When Ga1 O6 Sr2 Ta1 [C2/m, #12] (at 300 K) is calculated with r²SCAN, the wavenumber below which vibrational modes carry 50% of the heat current is 111 1/cm and the wavenumber below which vibrational modes carry 90% of the heat current is 342 1/cm.

We ran r2SCAN+U on NaCoPO4 [P21/c] (at 300 K) and found that its wavenumber below which vibrational modes carry 50% of the heat current is 42 1/cm.

When As1 S4 Y1 [P-1, #2] (at 600 K) is calculated with r2SCAN+rVV10, the wavenumber below which vibrational modes carry 50% of the heat current is 36 1/cm and the wavenumber below which vibrational modes carry 90% of the heat current is 107 1/cm.

When Er1 Te2 Tl1 [R-3m, #166] (at 300 K) is calculated with r2SCAN+rVV10, the wavenumber below which vibrational modes carry 50% of the heat current is 29 1/cm and the wavenumber below which vibrational modes carry 90% of the heat current is 104 1/cm.

We ran r²SCAN on Ba1 O6 Te1 V1 [P-31c, #163] (at 600 K) and found that its wavenumber below which vibrational modes carry 50% of the heat current is 56 1/cm and its wavenumber below which vibrational modes carry 90% of the heat current is 223 1/cm.

When ordered Rb0.5Li0.5LaSe2 [Cmcm, #63] (at 300 K) is calculated with r2SCAN+rVV10, the wavenumber below which vibrational modes carry 50% of the heat current is 39 1/cm and the wavenumber below which vibrational modes carry 90% of the heat current is 103 1/cm.

We ran r2SCAN+U on La2NiPtO6 [P21/c] (at 300 K) and found that its wavenumber below which vibrational modes carry 50% of the heat current is 51 1/cm and its wavenumber below which vibrational modes carry 90% of the heat current is 145 1/cm.

We ran r²SCAN on AgH3C5O3S [P-1, #2] (at 300 K) and found that its wavenumber below which vibrational modes carry 50% of the heat current is 29 1/cm.

When Fe2TaTe3 [P21/m] (at 300 K) is calculated with r2SCAN+rVV10, the wavenumber below which vibrational modes carry 50% of the heat current is 30 1/cm and the wavenumber below which vibrational modes carry 90% of the heat current is 68 1/cm.

When SrGaAsO [P63mc] (at 300 K) is calculated with r²SCAN, the wavenumber below which vibrational modes carry 50% of the heat current is 71 1/cm and the wavenumber below which vibrational modes carry 90% of the heat current is 139 1/cm.

When Ga2 S2 Se1 [I4_1md, #109] (at 600 K) is calculated with r2SCAN+rVV10, the wavenumber below which vibrational modes carry 50% of the heat current is 29 1/cm and the wavenumber below which vibrational modes carry 90% of the heat current is 160 1/cm.

We ran r²SCAN on O6 Os1 Ru1 Sr1 [P312, #149] (at 300 K) and found that its wavenumber below which vibrational modes carry 50% of the heat current is 63 1/cm and its wavenumber below which vibrational modes carry 90% of the heat current is 147 1/cm.

When ordered CuGa0.5Al0.5Se2 [I-42m, #121] (at 300 K) is calculated with r²SCAN, the wavenumber below which vibrational modes carry 50% of the heat current is 32 1/cm and the wavenumber below which vibrational modes carry 90% of the heat current is 81 1/cm.

We ran r²SCAN on Ga2 O9 Se3 [P6_3/m, #176] (at 300 K) and found that its wavenumber below which vibrational modes carry 50% of the heat current is 41 1/cm and its wavenumber below which vibrational modes carry 90% of the heat current is 115 1/cm.

We ran r2SCAN+rVV10 on Cl1 O1 Sc1 [Pmmn, #59] (at 600 K) and found that its wavenumber below which vibrational modes carry 50% of the heat current is 128 1/cm and its wavenumber below which vibrational modes carry 90% of the heat current is 435 1/cm.

When Pt2AuS4 [P2/m] (at 300 K) is calculated with r²SCAN, the wavenumber below which vibrational modes carry 50% of the heat current is 116 1/cm and the wavenumber below which vibrational modes carry 90% of the heat current is 168 1/cm.

We ran r²SCAN on Ca3 Li1 O6 Ru1 [R-3c, #167] (at 300 K) and found that its wavenumber below which vibrational modes carry 50% of the heat current is 70 1/cm and its wavenumber below which vibrational modes carry 90% of the heat current is 214 1/cm.

We ran r²SCAN on K1 Nb1 Nd2 O6 [C2/m, #12] (at 600 K) and found that its wavenumber below which vibrational modes carry 50% of the heat current is 55 1/cm and its wavenumber below which vibrational modes carry 90% of the heat current is 211 1/cm.

When BaLa2S4 [I-42d] (at 300 K) is calculated with r2SCAN+rVV10, the wavenumber below which vibrational modes carry 50% of the heat current is 41 1/cm and the wavenumber below which vibrational modes carry 90% of the heat current is 108 1/cm.

When La2 O6 Se1 [C2/c, #15] (at 300 K) is calculated with r²SCAN, the wavenumber below which vibrational modes carry 50% of the heat current is 61 1/cm and the wavenumber below which vibrational modes carry 90% of the heat current is 197 1/cm.

When Ca1 Mg6 Ni1 O8 [P4/mmm, #123] (at 300 K) is calculated with r2SCAN+U, the wavenumber below which vibrational modes carry 50% of the heat current is 94 1/cm and the wavenumber below which vibrational modes carry 90% of the heat current is 274 1/cm.

When Be1 Cl3 Cs1 [C2/m, #12] (at 300 K) is calculated with r2SCAN+rVV10, the wavenumber below which vibrational modes carry 50% of the heat current is 26 1/cm and the wavenumber below which vibrational modes carry 90% of the heat current is 80 1/cm.

When Ba1 S5 Sn2 [Pccn, #56] (at 600 K) is calculated with r2SCAN+rVV10, the wavenumber below which vibrational modes carry 50% of the heat current is 35 1/cm and the wavenumber below which vibrational modes carry 90% of the heat current is 135 1/cm.

We ran r²SCAN on As2 Pd1 [C2/c, #15] (at 300 K) and found that its wavenumber below which vibrational modes carry 50% of the heat current is 51 1/cm and its wavenumber below which vibrational modes carry 90% of the heat current is 133 1/cm.

When Ir2 S3 [R-3c, #167] (at 600 K) is calculated with r²SCAN, the wavenumber below which vibrational modes carry 50% of the heat current is 83 1/cm and the wavenumber below which vibrational modes carry 90% of the heat current is 142 1/cm.

When I1 O1 Sc1 [C2/m, #12] (at 600 K) is calculated with r2SCAN+rVV10, the wavenumber below which vibrational modes carry 50% of the heat current is 65 1/cm and the wavenumber below which vibrational modes carry 90% of the heat current is 468 1/cm.

We ran r2SCAN+U on double perovskite Sr2CrOsO6 [R-3, #148] (at 300 K) and found that its wavenumber below which vibrational modes carry 50% of the heat current is 96 1/cm and its wavenumber below which vibrational modes carry 90% of the heat current is 302 1/cm.

When t-Fe3B [I-4, #82] (at 300 K) is calculated with r²SCAN, the wavenumber below which vibrational modes carry 50% of the heat current is 76 1/cm and the wavenumber below which vibrational modes carry 90% of the heat current is 197 1/cm.

When Li2SrSiO4 [P3121] (at 300 K) is calculated with r²SCAN, the wavenumber below which vibrational modes carry 50% of the heat current is 65 1/cm and the wavenumber below which vibrational modes carry 90% of the heat current is 186 1/cm.

When B6 Ga1 O18 Sc1 Sr6 [R-3, #148] (at 600 K) is calculated with r²SCAN, the wavenumber below which vibrational modes carry 50% of the heat current is 59 1/cm and the wavenumber below which vibrational modes carry 90% of the heat current is 171 1/cm.

When ZnCN2 [R-3m] (at 300 K) is calculated with r²SCAN, the wavenumber below which vibrational modes carry 50% of the heat current is 77 1/cm and the wavenumber below which vibrational modes carry 90% of the heat current is 236 1/cm.

When Mn1 S3 Y1 [Pnma, #62] (at 600 K) is calculated with r²SCAN, the wavenumber below which vibrational modes carry 50% of the heat current is 51 1/cm and the wavenumber below which vibrational modes carry 90% of the heat current is 220 1/cm.